Simulation summary

r2SCAN+rVV10 with HSE06 band edges predicts that F-43m AlSb(110) on F-43m ZrCoBi(110) has a VBM of the film relative to the substrate of -0.36 eV and a CBM of the film relative to the substrate of -0.10 eV.
r²SCAN predicts that EuSi(PO₄)₂ (C2/m) has a DOS effective mass md* of the conduction band of 0.33 m_e, an electron effective density of states (Nc) at 300 K of 4.8e+18 cm⁻³, a ΔE to next CB (same spin) of 1.19 eV, a separation between the spin-up and spin-down conduction band minima of 0.27 eV, a DOS effective mass m*_DOS (holes) of 42 m_e and a VB effective density of states at 300 K of 6.8e+21 cm⁻³.
r2SCAN+U predicts that V₂SiO₄ (Pnma) has a Curie–Weiss temperature of -357 K.
r²SCAN gives LaRu2Zn2C (P4/mmm) an unscreened Drude plasma frequency ħω_p of 3.79 eV, a smallest eigenvalue of the unscreened plasma frequency tensor of 3.12 eV, a lowest plasmon energy ħω_pl of 14.16 eV, a solar-weighted absorptance of an optically thick sample of 46 %, a daylight transmittance of a 10 nm film of 28 % and a width of the hyperbolic frequency range of 0.00 eV.